Calculated properties

GaAs1−xSbx (x = 0.5625)–ZnxCd1−xSe (x = 0.625) heterointerface, coherently strained to (110)-oriented InP by HSE06+SOC => VBM of GaAs0.4375Sb0.5625 relative to Zn0.625Cd0.375Se 1.363 eV, calculated band gap E_g of GaAs0.4375Sb0.5625 0.695 eV, calculated band gap E_g of Zn0.625Cd0.375Se 1.764 eV
Ag5SbS4(010) (Cmc21) covered by Bi2Te3(0001) (R-3m) by r2SCAN+rVV10 => separation work 0.249 J m⁻², minimum distance across the interface d_min 3.40 Å, interfacial dipole -0.282 eV